DFT results

ScAg4Al (F-43m)
functional: PBEsol
lowest zone-centre optic mode frequency (negative when imaginary): -49.28 cm^-1

Mg<sub>2</sub>CdZn<sub>2</sub>S<sub>5</sub> (I-4m2)
functional: r²SCAN
remark: signs depend on the cell's orientation
ionic Pockels coefficient r51: 0.31 pm/V
ionic Pockels coefficient r13: 0.29 pm/V